Simulation summary

Q: What does DFT-HSE06 give for C$_{21}$H$_{15}$FO$_{2}$S (P2$_{1}$)?
A: The calculated band gap is 3.57 eV.

Task: estimate the DFT-r2SCAN result for BaCu$_{3}$Si$_{2}$ (C2/m).
Answer: interband ε2 (0.5 eV) 55, interband ε2 (0.75 eV) 29, interband ε2 (1 eV) 23, interband ε2 (1.25 eV) 23, interband ε2 (1.5 eV) 17 and interband ε2 (2 eV) 12

Task: estimate the r²SCAN+rVV10 result for CdS(110) (F$\bar{4}$3m) grown on BaHCl(101) (P4/nmm).
Answer: work of separation 0.63 J/m², shortest distance across 1.85 Å and interface dipole 0.76 eV

Task: estimate the r²SCAN+rVV10 with HSE06 band edges result for a Bi-site vacancy (V$_{Bi}$) in bismuth oxyiodate (Pca2$_{1}$) (in equilibrium with the host's decomposition products).
Answer: formation energy with Fermi level at valence band top (charge +2) 1.92 eV, formation energy with Fermi level at valence band top (charge +1) 2.48 eV, formation energy with Fermi level at valence band top (charge 0) 4.05 eV, formation energy with Fermi level at valence band top (charge -1) 5.55 eV and formation energy with Fermi level at valence band top (charge -3) 7.32 eV

Q: What does DFT-r2SCAN give for Pd$_{3}$Te$_{2}$ (Cmcm)?
A: The mean Bader charge (Pd) is -0.10 e and the mean Bader charge (Te) is 0.16 e.

Task: estimate the DFT-r2SCAN result for LuO$_{8}$RbS$_{2}$ (P2/c) (remark: without LO-TO splitting).
Answer: highest zone-center phonon 1287 cm-1

Task: estimate the r²SCAN+D3(BJ) result for As$_{3}$GePSnZn$_{2}$ (P1).
Answer: hole mass (harmonic mean over directions) 0.131 m_e and energy of mixing from Zn2Ge2PAs3 and Zn2Sn2PAs3 in the C2 structure 6.439 meV/atom

Task: estimate the DFT-r2SCAN result for Al$_{3}$Sb$_{3}$Sc$_{10}$ (P$\bar{6}$2m).
Answer: resistivity times mean free path along worst axis 47.4 ×10⁻¹⁶ Ω m² and spin polarisation of current 0.0 %

Task: estimate the r²SCAN+rVV10 with HSE06 band edges result for Cu(111) (Fm$\bar{3}$m) on top of InAs(110) (F$\bar{4}$3m), coincidence cell 2 (remark: this method failed a lab check: a barrier's change between two metals on one substrate).
Answer: electron barrier -0.377 eV and hole barrier 0.667 eV
In the lab, Cu on InAs shows a Schottky barrier for holes of 0.38 eV ((110) face, 80 K, p-type, atomically clean or etched surface).

Task: estimate the DFT-r2SCAN result for Nb4W4Mo3 (C2/m).
Answer: elastic constant (C11) 377 GPa, elastic constant (C12) 181 GPa, elastic constant (C13) 200 GPa, elastic constant (C22) 383 GPa, elastic constant (C23) 195 GPa and elastic constant (C33) 358 GPa

Task: estimate the DFT-HSE06 result for CsLuNiO$_{3}$ (Cmcm).
Answer: sizes of the largest moments within atomic spheres (Ni) 1.59 μB

Q: What does DFT-r2SCAN give for a (110) slab of double perovskite tricalcium tungstate?
A: The surface energy is 1.19 J/m2.

Q: What does DFT-r2SCAN give for Ba$_{3}$H$_{5}$I (Cmcm)?
A: The volume is 22.0 Å³/atom.

Q: What does DFT-r2SCAN give for CrGa$_{2}$Sc$_{6}$ (P$\bar{6}$2m)?
A: The colour CIELAB (L*) is 71, the colour CIELAB (a*) is 4, the colour CIELAB (b*) is 3 and the colour CIELAB (C*) is 5.

Task: estimate the DFT-r2SCAN result for Zr8Bi (I4/mmm).
Answer: volume 23.4 Å³/atom

Task: estimate the DFT-r2SCAN result for Ca3Pt7Ga2 (R-3m).
Answer: states at the Fermi level per eV per atom of its element (Ca 3d) 0.20, states at the Fermi level per eV per atom of its element (Pt 5d) 0.25, states at the Fermi level per eV per atom of its element (Ga 4s) 0.041 and states at the Fermi level per eV per atom of its element (Ga 4p) 0.39

Q: What does r²SCAN+U give for Ba2FeO3F (P4/nmm)?
A: The energy above hull is 0.0 meV/atom and the density is 5.93 g/cm³.

Task: estimate the DFT-HSE06 result for Ag$_{3}$F$_{7}$Hg$_{2}$ (I4/mmm) (P = 16 GPa).
Answer: calculated smallest direct gap 1.490 eV

Task: estimate the DFT-HSE06 result for Co$_{2}$Hf$_{3}$Rh (P4/mmm).
Answer: magnetic moment 0.46 μB/atom

Task: estimate the r²SCAN + spin-orbit coupling result for electrons in BiInNi$_{2}$Zr$_{2}$ (I$\bar{4}$2d) (remark: The undoped crystal's own electrons and holes change the coefficient by 10 μV/K or more up to 10¹⁹ per cm³ at 600 K and up to 10²⁰ at 900 K, and the second set's often at heavier doping and lower temperature too. Those values hang on the gap, and on giving electrons and holes the same relaxation time. HSE06 gives these bands a gap of 0.50 eV).
Answer: Seebeck coefficient at 300 K (doping 1e+18 per cm³) -577 μV/K, Seebeck coefficient at 300 K (doping 1e+19 per cm³) -379 μV/K, Seebeck coefficient at 300 K (doping 1e+20 per cm³) -188 μV/K and Seebeck coefficient at 300 K (doping 1e+21 per cm³) -46 μV/K

Task: estimate the DFT-r2SCAN result for YScH (P63/mmc).
Answer: spin polarisation of the current, negative for the minority spin 14 %, lowest plasma frequency of any direction 2.11 eV, highest plasma frequency of any direction 3.00 eV, resistivity times mean free path 19.2 10⁻¹⁶ Ω m², resistivity times mean free path, along the best axis 16.0 10⁻¹⁶ Ω m² and resistivity times mean free path, along the worst axis 31.5 10⁻¹⁶ Ω m²

Q: What does r²SCAN+rVV10 give for HSSeV (R3m)?
A: The nearest neighbours (V–H) is 1.84 Å, the nearest neighbours (V–S) is 2.39 Å and the nearest neighbours (H–Se) is 2.47 Å.

Task: estimate the DFT-HSE06 result for AlLaO$_{8}$P$_{2}$ (P$\bar{3}$).
Answer: calculated least direct gap 7.46 eV and calculated band gap with spin-orbit coupling 7.36 eV

Q: What does DFT-r2SCAN give for Ge$_{2}$Pt$_{5}$RuSi (Amm2)?
A: The formation energy is -0.39 eV/atom.